Calculated properties

We ran r2SCAN+rVV10 on KP15 (potassium phosphide) (space group #2) and found that its Vzz(K) is -1.64 ×10²¹ V/m², its EFG asymmetry parameter η at the K site is 0.19, its magnitude of CQ(K) is 2.39 MHz and its highest-frequency K NQR line is 1.20 MHz.

We ran DFT (r2SCAN) on Y2C3O9 (space group #199) and found that its Vzz(Y) is 4.55 ×10²¹ V/m², its EFG asymmetry parameter η at the Y site is 0.00, its Vzz(C) is 2.95 ×10²¹ V/m² and its EFG asymmetry parameter η at the C site is 0.15.

When ZnAl4O7 (space group C2/c) is calculated with DFT (r2SCAN), the Vzz(Zn) is 8.43 ×10²¹ V/m², the EFG asymmetry parameter η at the Zn site is 0.50, the magnitude of CQ(Zn) is 24.9 MHz and the highest-frequency Zn NQR line is 7.15 MHz.

When La5Sc4Ge4 (lanthanum scandium germanide) (space group #87) is calculated with DFT (r2SCAN), the Vzz(Sc) is -1.86 ×10²¹ V/m², the EFG asymmetry parameter η at the Sc site is 0.15, the magnitude of CQ(Sc) is 9.90 MHz, the highest-frequency Sc NQR line is 2.12 MHz, the Vzz(Ge) is 3.48 ×10²¹ V/m² and the EFG asymmetry parameter η at the Ge site is 0.54.

We ran r2SCAN+rVV10 on CaGa2I8 (calcium gallium iodide) (space group #12) and found that its Vzz(Ca) is -0.45 ×10²¹ V/m², its EFG asymmetry parameter η at the Ca site is 0.17, its magnitude of CQ(Ca) is 0.447 MHz, its highest-frequency Ca NQR line is 0.096 MHz, its Vzz(Ga) is -2.79 ×10²¹ V/m² and its EFG asymmetry parameter η at the Ga site is 0.03.

We ran DFT (r2SCAN) on NiPd2Pt (space group P4/mmm) and found that its Vzz(Ni) is -3.69 ×10²¹ V/m², its EFG asymmetry parameter η at the Ni site is 0.00, its magnitude of CQ(Ni) is 14.4 MHz, its highest-frequency Ni NQR line is 7.22 MHz and its Vzz(Pd) is 1.31 ×10²¹ V/m².

We ran r2SCAN+rVV10 on C7H9BrClNO4 (space group P-1) and found that its Vzz(N) is 2.36 ×10²¹ V/m², its EFG asymmetry parameter η at the N site is 0.12, its magnitude of CQ(N) is 1.16 MHz, its highest-frequency N NQR line is 0.909 MHz, its Vzz(Br) is 73.6 ×10²¹ V/m² and its EFG asymmetry parameter η at the Br site is 0.13.

We ran r2SCAN+rVV10 on La8Sb5Te (space group #82) and found that its Vzz(Te) is 7.47 ×10²¹ V/m² and its EFG asymmetry parameter η at the Te site is 0.00.

We ran r2SCAN+U+rVV10 on CuCdCl4 (space group C2/c) and found that its Vzz(Cu) is -14.9 ×10²¹ V/m², its EFG asymmetry parameter η at the Cu site is 0.15, its magnitude of CQ(Cu) is 79.1 MHz, its highest-frequency Cu NQR line is 39.7 MHz, its Vzz(Cd) is -5.47 ×10²¹ V/m² and its EFG asymmetry parameter η at the Cd site is 0.31.

We ran r2SCAN+rVV10 on La3YBi3 (space group P213) and found that its Vzz(Y) is -0.04 ×10²¹ V/m², its Vzz(Bi) is 18.6 ×10²¹ V/m², its EFG asymmetry parameter η at the Bi site is 0.71, its magnitude of CQ(Bi) is 190 MHz and its highest-frequency Bi NQR line is 30.3 MHz.

When intermetallic TiPd2Au6 (space group #12) is calculated with DFT (r2SCAN), the Vzz(Ti) is 1.28 ×10²¹ V/m², the EFG asymmetry parameter η at the Ti site is 0.58, the magnitude of CQ(Ti) is 7.62 MHz, the highest-frequency Ti NQR line is 1.57 MHz, the Vzz(Pd) is -4.50 ×10²¹ V/m² and the EFG asymmetry parameter η at the Pd site is 0.02.

When Hf8Al (space group I4/mmm) is calculated with DFT (r2SCAN), the Vzz(Al) is -0.55 ×10²¹ V/m², the EFG asymmetry parameter η at the Al site is 0.00, the magnitude of CQ(Al) is 1.95 MHz and the highest-frequency Al NQR line is 0.586 MHz.